DFT results

monoclinic NbMoSi$_{4}$ (space group C2/m, #12), 1.5 GPa
functional: HSE06
theoretical bandgap: 0.00 eV

triclinic C$_{6}$H$_{14}$F$_{4}$N$_{2}$O$_{2}$Zr (space group P-1, #2)
functional: HSE06
theoretical bandgap: 6.12 eV

cubic yttrium hexaboride (space group Pm-3m, #221), +2% biaxial strain in (110), no Poisson relaxation
functional: r2SCAN
theoretical bandgap: 0.00 eV

hexagonal yttrium selenide fluoride(11-20) slab (space group P6$_{3}$/mmc, #194), 5.9 Å thin film
functional: r2SCAN
theoretical bandgap: 2.63 eV

orthorhombic Sc$_{5}$AlN$_{6}$ (space group Pmmm, #47)
functional: PBEsol
remark: doubtful: the gap is so narrow that the bands may be crossed or inverted
theoretical bandgap: 0.05 eV

AmZn3As3 (space group P63/mmc)
functional: r2SCAN
theoretical bandgap: 0.00 eV

tetragonal LaTiAsO (space group P4/nmm, #129)
functional: r2SCAN
theoretical bandgap: 0.00 eV

triclinic C$_{26}$H$_{18}$Br$_{2}$N$_{2}$Ni (space group P-1, #2)
functional: HSE06
theoretical bandgap: 3.52 eV

monoclinic MgInF$_{5}$ (space group C2/c, #15)
functional: r²SCAN+rVV10
theoretical bandgap: 5.44 eV

trigonal Hg$_{2}$SeS (space group P3$_{2}$21, #154)
functional: r2SCAN
theoretical bandgap: 1.54 eV

hexagonal PdCu$_{5}$ (space group P-62m, #189), at the lattice parameters of PdZn$_{5}$
functional: r2SCAN
theoretical bandgap: 0.00 eV

rhombohedral Cs$_{3}$Ce$_{3}$SnS$_{8}$ (space group R-3m, #166)
functional: HSE06
theoretical bandgap: 0.74 eV

tetragonal Be$_{2}$CuAlS$_{4}$ (space group I-42m, #121)
functional: HSE06
theoretical bandgap: 3.43 eV

orthorhombic Ce$_{3}$InS$_{6}$ (space group P2$_{1}$2$_{1}$2, #18)
functional: HSE06
theoretical bandgap: 1.80 eV

orthorhombic MgCd$_{2}$STe$_{2}$(010) slab (space group Imm2, #44), 19.9 Å thin film
functional: HSE06
theoretical bandgap: 2.10 eV

tetragonal MgGa$_{2}$SiN$_{4}$ (space group I-42m, #121), 9 GPa
functional: r2SCAN
theoretical bandgap: 3.67 eV

rhombohedral K$_{3}$Ce$_{3}$HfS$_{8}$ (space group R-3m, #166)
functional: HSE06
theoretical bandgap: 2.69 eV

tetragonal HfZrMoGa (space group P4mm, #99)
functional: HSE06
theoretical bandgap: 0.00 eV

trigonal Ga$_{8}$Se$_{5}$S$_{3}$ (space group P3m1, #156)
functional: HSE06@PBE
theoretical bandgap: 1.98 eV

Mo3WO12 (space group P1)
functional: HLE17
theoretical bandgap: 1.84 eV

orthorhombic GaNbF$_{8}$ (space group Cmmm, #65)
functional: DD-r²SCANH
theoretical bandgap: 8.12 eV

rhombohedral Ba$_{5}$Pb$_{2}$Te$_{4}$ (space group R-3m, #166)
functional: HSE06 with spin-orbit coupling
theoretical bandgap: 0.46 eV

Hf4TiC5 (space group I4/m)
functional: r2SCAN
theoretical bandgap: 0.00 eV

farringtonite magnesium orthophosphate
functional: GW (G₀W₀@r²SCAN)
theoretical bandgap: 8.95 eV